First-principles data

r²SCAN gives Na7Y2(P3O10)(P2O7)2 (P2/c) an average electron effective mass of 0.58 m0.
r²SCAN predicts that Ba4Ge5Si2 (No. 10) has an elastic tensor component C46 of -2.2 GPa.